compound, symmetry, method, remark, result
C₁₀H₂₂I₂N₁₀NiS₂, P-1, r²SCAN+rVV10, -, total magnetic moment per formula unit 2.00 μB
MnPd2Ni, P4/mmm, PBEsol, not the ground state, total spin moment 5.03 μB per formula unit
MnBeGeSiAs₄, I-4, LDA, another spin order may be lower, magnetic moment 4.89 μB/formula unit
CeIn4Al3(BO3)8, R-3, HSE06, the magnetic order is undecided, total magnetic moment per formula unit 1.00 μB
KSc₂Te₄, R-3m, r²SCAN, -, total magnetic moment 0.00 μB/formula unit
Cd3Sc2O6, C2/m, r²SCAN, -, net moment per formula unit 0.00 μB
CsAcCdTe₃, Cmcm, r²SCAN, -, magnetic moment 0.00 μB per formula unit
ZrSnGe₂Se₆, P312, r²SCAN+rVV10, -, magnetic moment 0.00 μB per formula unit
Sc12Ni5Sn, Immm, r²SCAN, -, total magnetic moment 0.77 μB per formula unit
HfTiMn₃Si, R3m, r²SCAN, -, total spin moment 1.29 μB/formula unit
Na2Li2RhO4, C2/m, HSE06, -, magnetic moment 1.00 μB/formula unit
RuSi₃O₈, Immm, MS2, another spin order may be lower, magnetic moment per formula unit 2.00 μB
Rh₂VSn, I4/mmm, vdW-DF3-opt2, -, net magnetic moment 1.2 μB/formula unit
NiRh3AlSi3, P21, r²SCAN, -, magnetic moment per formula unit 0.00 μB
Na₂GeTeO₆, R3, r²SCAN, -, total magnetic moment per formula unit 0.00 μB
RhPtSb, Pnma, r²SCAN+rVV10, -, magnetic moment 0.00 μB/formula unit
Rh2FeGa, P4/mmm, r²SCAN, -, magnetic moment 4.47 μB per formula unit
Fe3NiN, Pm-3m, LDA, -, M_tot 5.42 μB per formula unit
Mg₂Ni₃Al₂, I4/mmm, r²SCAN, -, net moment 0.00 μB/formula unit
CrTiO4, I41md, r²SCAN, -, net magnetic moment 2.00 μB/formula unit
CuCd₂InSe₄, I-42m, r²SCAN+rVV10, -, net moment per formula unit 0.00 μB
YMgO₂F, R3m, r²SCAN, -, magnetic moment 0.00 μB/formula unit
CaMg₂VO₄, Cmmm, PBEsol+U, not the ground state, net magnetic moment per f.u. 3.00 μB
BiIr₂O₆, P-31m, r²SCAN, -, magnetic moment per formula unit 0.00 μB